Simulation summary

Crystal & Space group & Theory & Result \\
\hline
ordered Sr$_{0.5}$Ba$_{0.5}$ & Pm-3m & TM & unit-cell volume 115.1 Å³; number of atoms in the cell 2 \\
cubic Laves phase Pt$_2$Gd & - & PBE0 & unit-cell volume 452.6 Å³; number of atoms in the cell 24 \\
Ca$_4$NH$_5$ & Immm & r2SCAN+rVV10 & unit-cell volume (Z = 2) 297.6 Å³ \\
SrSiF & R-3m & SevenNet-l3i5 (machine-learned potential) & unit-cell volume (hexagonal axes, Z = 6) 359.1 Å³ \\
CuCNS & Cmc21 & PET-OMAD-S (machine-learned potential) & unit-cell volume 265.5 Å³; number of atoms in the cell 16 \\
GaF3 & R-3c & PET-OMAD-S (machine-learned potential) & unit-cell volume (hexagonal axes, 24 atoms) 284.2 Å³ \\
NaH$_4$N$_3$C$_3$O$_4$ & P-1 & PBE+D3(BJ) & unit-cell volume 296.1 Å³; number of formula units Z 2 \\
TiZrSi$_2$ & P2$_1$/m & DFT (LDA) & unit-cell volume 125.4 Å³; number of formula units Z 2 \\
ZrAl$_2$MgO$_6$ & R32 & DFT-PBE & unit-cell volume (hexagonal axes, Z = 3) 290.2 Å³ \\
Sc4Bi3 & I-43d & r2SCAN+rVV10 & unit-cell volume (28 atoms) 698.3 Å³ \\
NiNbSi & F-43m & LAK & unit-cell volume (Z = 4) 184.9 Å³ \\
Rh$_6$Sc$_2$B & Fm-3m & DFT-r2SCAN & unit-cell volume (36 atoms) 507.6 Å³; volume per atom 14.10 Å³ \\
TiSn3C4 & R3m & vdW-DF-cx & unit-cell volume (hexagonal axes) 373.5 Å³; number of atoms in the cell 24 \\
Li2MnNpS4 & P2/m & DFT-r2SCAN & unit-cell volume 153.0 Å³; number of atoms in the cell 8 \\
CdK$_2$Ge$_2$F$_{12}$ & R3m & DFT-r2SCAN & unit-cell volume (hexagonal axes) 775.2 Å³; number of formula units Z 3 \\
YCa$_2$KO$_4$ & Cm & r2SCAN+rVV10 & unit-cell volume (16 atoms) 232.8 Å³; volume per atom 14.55 Å³ \\